At the r2SCAN+rVV10 level, P63/mmc NbSe2(0001) on R3m Sb2TeSe2(0001) shows a minimum distance across the interface d$_{min}$ of 3.52 Å and an interface dipole potential of 1.07 eV.

According to HSE06 hybrid DFT, Ba$_{3}$In$_{2}$As$_{3}$P (space group #5) (at 3 GPa) has a longest In bond length in the first coordination shell of 2.701 Å and a volume change of -6.358 %.

At the HSE06 hybrid DFT level, antisite Ag on the Mg sublattice in AgMgVO$_{4}$ (space group #62) shows a charge-state transition level (1+/0) referenced to the VBM of 0.07 eV, a charge-state transition level (1+/0) under the CBM of 3.75 eV, a charge-state transition level (0/1−) referenced to the VBM of 1.02 eV and a charge-state transition level (0/1−) under the CBM of 2.79 eV.

At the r2SCAN meta-GGA level, Ca$_{2}$PaIr$_{2}$ (space group #15) shows a real part of the relative permittivity at 633 nm of 5.4 and an optical dielectric constant (imaginary part, 633 nm) of 18.

At the r2SCAN meta-GGA level, MgTiN$_{2}$ (space group #122) shows a B$_{0}$ of 151 GPa.

According to rVV10, La$_{2}$In$_{2}$Se$_{5}$S (space group #8) (remark: without LO-TO splitting) has a highest-frequency Γ mode without LO–TO splitting of 238 cm^-1.

At the r2SCAN meta-GGA level, Sc3SiSe2 (space group Immm) shows a 3d-projected local density of states at the Fermi level per eV per scandium atom of 0.53, a 3p-projected local density of states at the Fermi level per eV per silicon atom of 0.093 and a 4p-projected local density of states at the Fermi level per eV per selenium atom of 0.051.

According to r2SCAN meta-GGA, RaNa$_{2}$SiS$_{4}$ (space group #121) has an E$_{onset}$ (α = 10 μm⁻¹) of 4.513 eV, a reflectivity at 589 nm of 13.22 %, a real refractive index (589 nm) of 2.143, an optical constant k at λ = 589 nm of 0.000, a real refractive index (193 nm) of 2.313 and an optical constant k at λ = 193 nm of 1.300.